First-principles data

- Ca3 Pb1 Sn2 Te6 (C2/m): HSE06 hybrid DFT conventional cell volume 787.8 Å³, number of atoms in the cell 24
- Fe4CoPd6Pt7 (Amm2): r2SCAN meta-GGA unit cell volume 518.0 Å³, number of formula units Z 2
- Ga1 O1 P1 Se3 (P1): MACE-MPA-0 (machine-learned potential) conventional cell volume (6 atoms) 152.0 Å³
- C₈H₄P₂ (P2₁/c): HSE06+D3 volume of the conventional unit cell (28 atoms) 423.1 Å³, volume per atom 15.11 Å³